Simulation summary

Ga<sub>4</sub>CdAs<sub>4</sub>S [R3m, rhombohedral] was studied in DD-RSH-CAM with spin-orbit coupling, where its calculated band gap equals 1.4 eV.
Ga<sub>5</sub>N<sub>2</sub>As<sub>3</sub> [Imm2, orthorhombic] was studied in PBEsol, where its calculated band gap equals 0.0 eV.
Within HSE06+D3, C<sub>3</sub>BrN [P2<sub>1</sub>/m, monoclinic] (lattice fixed to that of C<sub>3</sub>ClN) is found to have a calculated band gap of 4.7 eV.
Sn<sub>4</sub>NaK<sub>3</sub>O<sub>6</sub> [R3, rhombohedral] was studied in HSE06, where its calculated band gap equals 1.6 eV.
AcCsO<sub>2</sub> [P6<sub>3</sub>/mmc, hexagonal] was studied in HSE06, where its calculated band gap equals 4.2 eV.
Sc<sub>3</sub>MgC [Pm-3m, cubic] was studied in r2SCAN, where its calculated band gap equals 0.0 eV.
Pd2Pb [P63/mmc] was studied in HSE06, where its calculated band gap equals 0.0 eV.
Within HSE06+D3(BJ), PF<sub>3</sub> [P6<sub>3</sub>, hexagonal] (under 2 GPa pressure) is found to have a calculated band gap of 7.4 eV.